DFT results

Formula & Functional & Remark & Mean Born charge of Hf [e] & Mean Born charge of O [e] & Mean Born charge of Si [e] & Mean Born charge of Ta [e] \\
\hline
glassy 87.2HfO$_2$-10.3SiO$_2$-2.6Ta$_2$O$_5$ (mol%) & r²SCAN+rVV10 & a learned potential made the glass & 5.01 & -2.42 & 3.58 & 5.78 \\